HSE06 with spin–orbit coupling gives CdSe/ZnxMg1−xTe (x = 0.875), strained to CdSe (001) an electron barrier from the first layer into the second of 1.346 eV, a hole barrier from the first layer into the second of -0.716 eV, a computed first layer's gap of 1.387 eV and a computed second layer's gap of 2.017 eV.
HSE06 with spin–orbit coupling gives InxGa1−xAs (x = 0.1875)/Ge, strained to GaAs (110) (remark: this method failed a lab check: barrier for electrons) an electron barrier from the first layer into the second of 0.117 eV.
HSE06 with spin–orbit coupling predicts that InxAl1−xAs (x = 0.1875)/GaAs1−xSbx (x = 0.9375), strained to InP (001) has an electron barrier from the first layer into the second of 0.124 eV, a hole barrier from the first layer into the second of -1.19 eV, a computed first layer's gap of 1.75 eV and a computed second layer's gap of 0.688 eV.
HSE06 with spin–orbit coupling gives Si1−xGex (x = 0.15625)/Si1−xSnx (x = 0.0625), strained to Si0.75Ge0.25 (001) an electron barrier from the first layer into the second of 0.011 eV, a hole barrier from the first layer into the second of -0.053 eV, a computed first layer's gap of 1.009 eV and a computed second layer's gap of 0.967 eV.